Calculated properties

## Rh3ZnAl2 [P4/mmm]
r2SCAN results
ε′(633 nm): 0.84
imaginary relative permittivity (2nk) at 633 nm: 18

## Au2Ge [Pbcn]
r2SCAN results
density of states at the Fermi energy including spin-orbit interaction: 0.33 per eV per atom

## HfZr5C5 [C2/m]
r2SCAN results
interband imaginary permittivity ε″ at 3 eV: 11
interband imaginary permittivity ε″ at 5 eV: 9.2

## LaCuMnSe3 [P21/m]
r2SCAN results
shear modulus: 29.3 GPa
Young's modulus: 75.4 GPa
transverse contraction ratio: 0.29
theoretical density: 6.01 g/cm³
bulk modulus (K): 56.8 GPa
universal anisotropy index (5G_V/GR + KV/KR − 6): 0.45

## CaLa11In8Ga12O48 [F222]
r2SCANh results
remark: the magnetic order is undecided
net magnetic moment μ: 0.01 Bohr magnetons per atom

## Ba2CoRuO6 [I4/mmm]
r2SCAN+U results
principal EFG component Vzz at the Ba site: 2.26 ×10²¹ V/m²
η of the EFG at Ba: 0.23
absolute value of eQV_zz/h at the barium nucleus: 12.9 MHz
highest nuclear quadrupole resonance frequency of barium: 6.50 MHz
principal EFG component Vzz at the Co site: -7.88 ×10²¹ V/m²
η of the EFG at Co: 0.79

## HfZr2Ni2Pd2Sb4 [Pm]
HSE06 results
theoretical band gap with SOC: 0.00 eV

## Ni2RuPt3 [Cmmm]
r2SCAN results
principal EFG component Vzz at the Ru site: 1.48 ×10²¹ V/m²
absolute value of eQV_zz/h at the ruthenium nucleus: 16.5 MHz
highest nuclear quadrupole resonance frequency of ruthenium: 4.72 MHz